Simulation summary

Calculations on Ti2ZrNi intermetallic in P4/mmm with OFR2 yield a cell volume V of 65.14 Å³ and a number of atoms in the cell of 4.

Calculations on Ga2AlAs2Sb in Imm2 with PET-OMat-S (machine-learned potential) yield a volume of the conventional unit cell (Z = 2) of 309.8 Å³.

With r2SCAN, we obtain for the strontium neptunium fluoride SrNp2F12 in I4/mcm a cell volume of 971.4 Å³ and a number of formula units Z of 4.

With MACE-MPA-0 (machine-learned potential), we obtain for the tantalum vanadium carbide TaVC in P3m1 a unit cell volume of 37.77 Å³ and a number of formula units Z of 1.

Calculations on Zr8Nb intermetallic in I4/mmm with HSE06 yield a unit cell volume (Z = 2) of 404.1 Å³ and a volume per atom of 22.45 Å³.

Calculations on the platinum palladium silicide PtPdSi2 in P21 with r2SCAN yield a volume of the conventional unit cell of 119.6 Å³ and a number of formula units Z of 2.

With PBEsol, we obtain for YNi3ZnAl intermetallic in P2/m a conventional cell volume of 85.79 Å³, a number of atoms in the cell of 6 and a volume per atom of 14.30 Å³.

With r2SCAN, we obtain for CoNi8 intermetallic in I4/mmm a volume of the conventional unit cell of 192.2 Å³, a number of formula units Z of 2 and a volume per atom of 10.68 Å³.

Calculations on KF in Fm-3m with MACE-MPA-0 (a learned potential that was trained on PBE), at its own relaxed structure and not DFT's yield a unit cell volume (8 atoms) of 159.4 Å³.

With EAM (force field), we obtain for TaTiCo4Al10 intermetallic in C2/m a cell volume (32 atoms) of 484.0 Å³.

With r2SCAN, we obtain for AgCu2Al4 intermetallic in R-3m a conventional cell volume (hexagonal axes) of 310.5 Å³ and a number of atoms in the cell of 21.

Calculations on the bismuth magnesium scandium oxide BiMg16ScO19 in P21/m with r2SCAN+U yield a volume of the conventional unit cell (Z = 2) of 771.8 Å³ and a volume per atom of 10.43 Å³.

With PBEsol, we obtain for NbZrGe2O8 in I-4m2 a unit cell volume (Z = 2) of 276.6 Å³ and a volume per atom of 11.53 Å³.

With BLYP, we obtain for hcp Y in P63/mmc a unit cell volume (2 atoms) of 67.41 Å³.

With r2SCAN, we obtain for Hf6GeAs3P2 in C2/m a volume of the conventional unit cell (24 atoms) of 458.2 Å³.

Calculations on SnSi2 in C2/m with PET-OMAD-S (machine-learned potential) yield a unit cell volume of 290.5 Å³, a number of formula units Z of 4 and a volume per atom of 24.21 Å³.